Simulation summary

cubic Fe3Ge [Pm-3m], +1.6% biaxial (001) strain at constant perpendicular cell length
functional: r2SCAN
lowest optical phonon frequency at Γ (imaginary shown as negative): 182.3 cm^-1

NiAs-type AlP [P63/mmc]
functional: HSE06
lowest optical phonon frequency at Γ (imaginary shown as negative): 182.5 cm^-1

rhombohedral Zn2Cd3Se2Te3 [R3m]
functional: r2SCAN
lowest optical phonon frequency at Γ (imaginary shown as negative): 22.16 cm^-1
average lattice thermal conductivity at 300 K: 2.626 W m-1 K-1
300 K lattice thermal conductivity (LTC) transverse to the c axis: 2.684 W m-1 K-1
mean phonon thermal conductivity κ_ph at 300 K, excluding phonon-isotope scattering: 2.657 W m-1 K-1

orthorhombic MgPt2CaSr [Imm2], lattice fixed to that of SrCaPt2Ga
functional: PBEsol
lowest optical phonon frequency at Γ (imaginary shown as negative): 79.10 cm^-1

YAgS2 [P212121], on the lattice of YAgSe2
functional: HSE06
remark: doubtful
lowest optical phonon frequency at Γ (imaginary shown as negative): 20.66 cm^-1

monoclinic C10H10Cl4N2Pt [C2/m], at a pressure of 3 GPa
functional: r2SCAN+D3(BJ)
lowest optical phonon frequency at Γ (imaginary shown as negative): 67.40 cm^-1

tetragonal Au2YSi2 [I4/mmm]
functional: r2SCAN
lowest optical phonon frequency at Γ (imaginary shown as negative): 45.57 cm^-1

CrMo3Ru2 [R-3m], +2.4% biaxial strain in the (11-20) plane, other dimensions held
functional: MACE-MPA-0 (machine-learned potential)
lowest optical phonon frequency at Γ (imaginary shown as negative): 52.50 cm^-1

monoclinic Al3PAsSb [Cm]
functional: r2SCAN
lowest optical phonon frequency at Γ (imaginary shown as negative): 55.16 cm^-1

Ba2IrZnN [P4/mmm], -1% uniaxial strain along [110]
functional: HISS
lowest optical phonon frequency at Γ (imaginary shown as negative): 29.41 cm^-1

rhombohedral MgSc2Se4 [R3m]
functional: r2SCAN+D3(BJ)-ATM
lowest optical phonon frequency at Γ (imaginary shown as negative): 47.10 cm^-1
mean electronic dielectric constant ε_∞: 6.535
directionally averaged long-wavelength refractive index: 2.556

cubic AuMoTa2 [Fm-3m]
functional: BEEF-vdW
lowest optical phonon frequency at Γ (imaginary shown as negative): 115.5 cm^-1

monoclinic BiCdMgK3O6 [C2]
functional: r2SCAN
lowest optical phonon frequency at Γ (imaginary shown as negative): 96.01 cm^-1

tetragonal HfY2Mg3 [P4/mmm]
functional: r2SCAN
lowest optical phonon frequency at Γ (imaginary shown as negative): 78.03 cm^-1

cubic Rh3RuSr8 [Pm-3m]
functional: MACE-MPA-0 (machine-learned potential)
lowest optical phonon frequency at Γ (imaginary shown as negative): 11.91 cm^-1

VSn2S3Se3 [R3], -1.2% biaxial strain in the (0001) plane
functional: r2SCAN+D3(BJ)
lowest optical phonon frequency at Γ (imaginary shown as negative): 55.63 cm^-1

trigonal Cs3Cl2Br [P-3m1]
functional: r2SCAN
lowest optical phonon frequency at Γ (imaginary shown as negative): 40.88 cm^-1

tetragonal AlGaSrTe4 [P4/nbm]
functional: PET-OMat-S (machine-learned potential)
lowest optical phonon frequency at Γ (imaginary shown as negative): 38.67 cm^-1

hexagonal MgBaPH [P63mc], -3% biaxial (0001) strain at constant perpendicular cell length
functional: PET-OMAD-S+D3(BJ) (machine-learned potential)
lowest optical phonon frequency at Γ (imaginary shown as negative): 77.60 cm^-1

orthorhombic AlCuNi [Cmcm]
functional: r2SCAN
lowest optical phonon frequency at Γ (imaginary shown as negative): 82.63 cm^-1

orthorhombic SnAu2Ba2 [Immm], (100) biaxial strain, ε = +1.5%
functional: r2SCAN
lowest optical phonon frequency at Γ (imaginary shown as negative): 51.21 cm^-1

tetragonal Ru2Nd2GeSi [P4mm], at a pressure of 4 GPa
functional: CHGNet 0.3.0 (machine-learned potential)
lowest optical phonon frequency at Γ (imaginary shown as negative): 48.88 cm^-1

orthorhombic AlIn3SbP3 [Pmm2]
functional: MACE-MPA-0 (machine-learned potential)
lowest optical phonon frequency at Γ (imaginary shown as negative): 60.94 cm^-1

cubic GaRhFeZr [F-43m], (001) biaxial strain, ε = -0.75%
functional: HSE06
lowest optical phonon frequency at Γ (imaginary shown as negative): 193.1 cm^-1

cubic NbInMg4O8 [F-43m]
functional: PBEsol
lowest optical phonon frequency at Γ (imaginary shown as negative): 129.5 cm^-1
mean electronic dielectric constant ε_∞: 3.722
average lattice thermal conductivity at 300 K: 9.852 W m-1 K-1
mean phonon thermal conductivity κ_ph at 300 K, excluding phonon-isotope scattering: 9.879 W m-1 K-1
directionally averaged long-wavelength refractive index: 1.929
birefringence (n_e − n_o): 0.000

orthorhombic Co5IrNb2 [Amm2]
functional: PET-OMat-S (machine-learned potential)
lowest optical phonon frequency at Γ (imaginary shown as negative): 106.6 cm^-1

monoclinic MoWNb2C4 [Cm]
functional: PET-OMat-S (machine-learned potential)
lowest optical phonon frequency at Γ (imaginary shown as negative): 151.2 cm^-1

trigonal Mn2ZrO6 [P-31m], at a pressure of 7.5 GPa
functional: r2SCAN
remark: not the ground state
lowest optical phonon frequency at Γ (imaginary shown as negative): 209.8 cm^-1

monoclinic BiSb3S6 [Pm]
functional: rVV10
lowest optical phonon frequency at Γ (imaginary shown as negative): 46.45 cm^-1

TiS2, nanosheet, ε_biax = +2% in plane
functional: PBEsol
lowest optical phonon frequency at Γ (imaginary shown as negative): 135.7 cm^-1

Cd4HgTe5 [Imm2]
functional: PBEsol
lowest optical phonon frequency at Γ (imaginary shown as negative): 22.99 cm^-1
average lattice thermal conductivity at 300 K: 2.161 W m-1 K-1
mean phonon thermal conductivity κ_ph at 300 K, excluding phonon-isotope scattering: 2.174 W m-1 K-1

Ca2PdAl3 [R-3m]
functional: MACE-MPA-0 (machine-learned potential)
lowest optical phonon frequency at Γ (imaginary shown as negative): 101.1 cm^-1